DFT results

[r2SCAN+rVV10] Na6CdI8 in Fm-3m: energy separation ΔE to the next valence band = 0.00 eV
[r2SCAN+rVV10] Tl2SbOF5 in I4mm: energy separation ΔE to the next valence band = 0.00 eV
[r2SCAN] Cu2B2Se3S in C2: energy separation ΔE to the next valence band = 0.27 eV
[r2SCAN] TlGaSb2O8 in Cmmm: energy separation ΔE to the next valence band = 0.14 eV
[r2SCAN+rVV10] RhSiTe3 in R-3: energy separation ΔE to the next valence band = 0.10 eV
[r2SCAN] half-Heusler TaIrGe: energy separation ΔE to the next valence band = 0.00 eV
[r2SCAN+rVV10] CsK2Na3Cl6 in C2/m: energy separation ΔE to the next valence band = 0.02 eV
[r2SCAN] Ag2UO2(SeO3)2 in P2_1/c: energy separation ΔE to the next valence band = 0.00 eV
[r2SCAN] KYMo2O8 in P-3m1: energy separation ΔE to the next valence band = 0.00 eV
[r2SCAN+rVV10] VOF3 in P21/c: energy separation ΔE to the next valence band = 0.00 eV
[r2SCAN] CuMgAuO4 in Imma: energy separation ΔE to the next valence band = 0.32 eV
[r2SCAN] Cs3Sr2CaF9 in P-3m1: energy separation ΔE to the next valence band = 0.00 eV